Calculated properties

monoclinic Ca3La2Au2 (C2/m) was studied in r2SCAN, where its formation energy equals -0.51 eV/atom. orthorhombic Rb2KH3 (Immm) was studied in r2SCAN+rVV10, where its formation energy equals -0.28 eV/atom. Within r2SCAN, triclinic Ba2Cu2Te4O11Br2 (P-1) is found to have a formation energy of -1.52 eV/atom. BaZnCu (P-6m2) was studied in r2SCAN+D3(BJ)-ATM, where its formation energy equals -0.07 eV/atom. Within r2SCAN, rhombohedral FrIF2 (R-3m) is found to have a formation energy of -1.97 eV/atom. orthorhombic YAsTe (Pnma) was studied in HSE06 (remark: doubtful: it includes the strain energy of another functional's geometry), where its formation energy equals -1.35 eV/atom. Within TM, hexagonal MgCdCu3Si (P6_3mc) (remark: doubtful: it includes the strain energy of another functional's geometry) is found to have a formation energy of -0.17 eV/atom. Within r2SCAN, Na3MgF6 (R-3) is found to have a formation energy of -2.85 eV/atom. orthorhombic Ra3PbS4 (Pmmm) was studied in r2SCAN+rVV10, where its formation energy equals -1.85 eV/atom. tetragonal HfCuAl5 (P4/mmm) was studied in LDA, where its formation energy equals -0.25 eV/atom. tetragonal TiPd5Cu2 (I4/mmm) was studied in r2SCAN, where its formation energy equals -0.40 eV/atom. Within r2SCAN+rVV10, monoclinic Zr2NiSi (P2_1/m) is found to have a formation energy of -0.74 eV/atom.